{"formula": "YBiPoSe2", "sg": "R3m", "xc": "optB86b-vdW", "exfoliation energy (E_exf) [meV/Å²]": 31.9}
{"formula": "lithium fluorosulfonate (LiSO3F)", "sg": "C2/m, #12", "xc": "rev-vdW-DF2", "exfoliation energy (E_exf) [meV/Å²]": 11.1, "isolated-layer ionization energy IE (work function if metallic) [eV]": 8.32, "net magnetic moment per unit area of a freestanding monolayer [μB per nm²]": 0, "calculated minimum vertical gap of the isolated monolayer minus its band gap [eV]": 0.00, "calculated bulk-to-monolayer band-gap widening [eV]": 0.18}
{"formula": "3R-Lu2CCl2", "xc": "r2SCAN+rVV10", "exfoliation energy (E_exf) [meV/Å²]": 15.0}
{"formula": "TaTcO4Cl4", "sg": "Cmm2, #35", "xc": "r2SCAN+rVV10", "exfoliation energy (E_exf) [meV/Å²]": 11.7}
{"formula": "NbHSe2", "sg": "P63/mmc", "xc": "optB88-vdW", "exfoliation energy (E_exf) [meV/Å²]": 24.0}
{"formula": "SrAuI", "sg": "R-3m, #166", "xc": "vdW-DF-cx", "exfoliation energy (E_exf) [meV/Å²]": 11.7}
{"formula": "zirconium monobromide (ZrBr)", "sg": "R-3m, #166", "xc": "r2SCAN+rVV10", "exfoliation energy (E_exf) [meV/Å²]": 17.4, "isolated-layer ionization energy IE (work function if metallic) [eV]": 3.51, "net magnetic moment per unit area of a freestanding monolayer [μB per nm²]": 0, "calculated bulk-to-monolayer band-gap widening [eV]": 0.00, "vacuum level offset ΔE_vac between the two sides of an isolated layer [eV]": 0.00}
{"formula": "SbAsTe3", "sg": "R3c, #161", "xc": "r2SCAN+rVV10", "exfoliation energy (E_exf) [meV/Å²]": 16.9}